Calculated properties

- Mg3NiRh2In3 (P-62m, No. 189): r2SCAN imaginary part of the interband dielectric function at 3 eV 12, imaginary part of the interband dielectric function at 5 eV 4.8
- marcasite FeTe2: r²SCAN0 E_f -0.08 eV atom⁻¹ [observed: formation enthalpy -17.2 kcal/mol, or -0.249 eV/atom (298 K)]
- La4Pd12Au (Im-3m): r2SCAN reflectance at a wavelength of 450 nm 51 %, reflectance at a wavelength of 550 nm 49 %, reflectance at a wavelength of 633 nm 44 %, reflectance at a wavelength of 650 nm 43 %
- TiGa2Al (I-4m2, No. 119): r2SCAN first-neighbor distance r(Ga–Al) 2.66 Å, first-neighbor distance r(Ti–Ga) 2.66 Å
- ZnNiO2 (R-3m, No. 166), evaluated at temperature T = 300 K: r²SCAN+U cubic force at classical thermal amplitudes (% of harmonic) 19, four-phonon percentage of the total scattering rate of heat-carrying phonons 11, percentage of lattice thermal conductivity from wave-like tunnelling 3
- CaAgBiF6 (P42nm, No. 102), holes: r²SCAN + SOC (remark: The holes are so heavy that they may hop rather than move in bands, which the calculation assumes) peak relaxation-time-normalized power factor at 300 K 8.4 ×10¹⁰ W/(m K² s), peak relaxation-time-normalized power factor at 600 K 6.9 ×10¹⁰ W/(m K² s), peak relaxation-time-normalized power factor at 900 K 5.3 ×10¹⁰ W/(m K² s)
- Rb4HgP2S8 (P-1, No. 2): r²SCAN+rVV10 computed smallest direct gap 2.48 eV, computed E_gap with SO coupling 2.45 eV
- SrTaNO2 (Pmc21), -1% uniaxial strain along [010]: PBEsol median photon energy hν for optical transitions 5.596 eV, E(ε) − E(0) 1.089 meV per atom, stress along the uniaxial loading direction (positive for tension) -2.483 GPa
- ScHf5Zr6 (Cmmm): r2SCAN computed band gap 0.00 eV
- SrCa2Ir (Cmcm, No. 63): r2SCAN average volume per atom 31.1 Å³ per atom
- Sr3Mg2Zn7 (C2/m), (100) surface, 14.0 Å film: HSE06 electronic density of states near the Fermi level (within about 0.2 eV) 0.495 states/eV per atom
- NH4LiSO4 (Pna21): r2SCAN electric field gradient (EFG) V_zz at lithium nuclei 0.056 ×10²¹ V/m², quadrupole asymmetry parameter for lithium 0.36, magnitude of C_Q(Li) 0.054 MHz, maximum lithium nuclear quadrupole resonance (NQR) frequency 0.028 MHz, electric field gradient (EFG) V_zz at nitrogen nuclei -0.76 ×10²¹ V/m², quadrupole asymmetry parameter for nitrogen 0.99
- orthorhombic WP2: r²SCAN + SOC (remark: The undoped crystal's own electrons and holes change the coefficient by 10 μV/K or more up to 10²¹ per cm³ at 300 K, up to 10²¹ at 600 K and up to 10²¹ at 900 K, and the second set's often at heavier doping and lower temperature too. Those values hang on the overlap, and on giving electrons and holes the same relaxation time. r2SCAN can close a real gap. HSE06 gives these bands no gap) intrinsic Seebeck coefficient at 300 K with DOS scattering 5 μV/K, intrinsic Seebeck coefficient at 600 K with DOS scattering -8 μV/K, intrinsic Seebeck coefficient at 900 K with DOS scattering -23 μV/K
- HfO2 with a crystalline Pd overlayer: r2SCAN (remark: a learned potential made the glass) separated-electrode WF 5.147 eV, unrelaxed work of separation 1.076 J/m2
- (11-20) Hf3O surface (R-3c, No. 167): PBEsol surface energy 2.12 J/m2
- Ag3(SO4)F (P-43m, No. 215): r2SCAN mean Ag on-site force constant 44 N/m, mean S on-site force constant 1130 N/m, mean O on-site force constant 330 N/m, mean F on-site force constant 48 N/m